DFT results

## shandite-type Pd₃Tl₂S₂
r²SCAN results
lowest principal value of ρ_e-ph at 300 K from the r2SCAN functional: 67.96 μΩ-cm

## Al (Fm-3m), at 3 GPa
PBEsol results
λ: 0.367
conduction-electron mean free path at 300 K: 25.99 nm
expt.: Al (fcc, Fm-3m) at ambient pressure: electron–phonon coupling constant = 0.42 (proximity tunnelling spectroscopy)

## BaPtIn₂ (No. 63), wavelength: 633, thickness: 10
PBE, from the optical spectrum results
Drude plasma frequency: 3.74 eV

## Rb₂NaAgSe₂ (No. 187)
r2SCAN+rVV10 results
ΔE_f: -1.00 eV atom⁻¹